DFT results

[PBE force theorem, Monte Carlo] Mn4Bi3Sb in P-6m2, transition: Curie: Curie temperature from the magnetic force theorem = 599 K
[LDA] cubic ZrAl3: near-Fermi-level density of states (DOS, window half-width ≈ 0.2 eV) = 0.436 states/eV per atom, Fermi-surface average of vF = 7.556 10⁵ m/s
[r2SCAN] Co21B6Sb2 in #225: calculated density = 8.87 g/cm³, cohesion energy = 4.96 eV atom⁻¹, electronic DOS g(EF) = 0.88 per eV per atom
[HSEsol] K2NiF4-type Cs2CdCl4: theoretical min. direct gap = 5.05 eV, calculated density = 3.77 g/cm³, decomposition energy (negative if stable) = -6 meV/atom